When Cr3Fe3GeAs2 (P-62m) is calculated with DFT (r2SCAN), the net magnetic moment μ is 0.52 μB per atom. We ran r²SCAN+U on monoclinic Cr2YbK2CsO8 (Cm) and found that its net magnetic moment μ is 0.07 μB per atom. When orthorhombic magnesium orthovanadate (Cmce) is calculated with DFT (r2SCAN), the net magnetic moment μ is 0.00 μB per atom. When tetragonal Pd6LiTe (I4/mmm) is calculated with DFT (r2SCAN), the net magnetic moment μ is 0.00 μB per atom. We ran r²SCAN+U on monoclinic Pu2BaRb3O9 (Cm) and found that its net magnetic moment μ is 0.07 μB per atom. We ran r²SCAN+U+rVV10 on triclinic TiTlK2Br6 (P-1) and found that its net magnetic moment μ is 0.10 μB per atom. When monoclinic Ta4Cu2O11 (P2_1/c) is calculated with r²SCAN+U, the net magnetic moment μ is 0.00 μB per atom. When tetragonal RaTe3 (P-42_1m) is calculated with r²SCAN+rVV10, the net magnetic moment μ is 0.00 μB per atom. We ran DFT (r2SCAN) on cubic Re2WTa3C (Fd-3m) and found that its net magnetic moment μ is 0.00 μB per atom. When ScNi2Pd (P4/mmm) is calculated with DFT (r2SCAN), the net magnetic moment μ is 0.14 μB per atom. We ran r²SCAN+rVV10 on cubic BiNaCs2Br6 (Fm-3m) and found that its net magnetic moment μ is 0.00 μB per atom. When tetragonal Y4SiSb2 (I-42d) is calculated with r²SCAN+rVV10, the net magnetic moment μ is 0.26 μB per atom. We ran DFT (r2SCAN) on Sr2NiTaO6 (I4/m) (remark: the magnetic order is undecided) and found that its net magnetic moment μ is 0.10 μB per atom. When Sc2Ti13Re4Os2B18 (Cmmm) is calculated with DFT-PBEsol, the net magnetic moment μ is 0.00 μB per atom. When monoclinic Mo2EuLiO8 (P2/c) is calculated with DFT (r2SCAN), the net magnetic moment μ is 0.50 μB per atom. When orthorhombic Ti2HfO5 (Cmcm) is calculated with r²SCAN+U, the net magnetic moment μ is 0.00 μB per atom.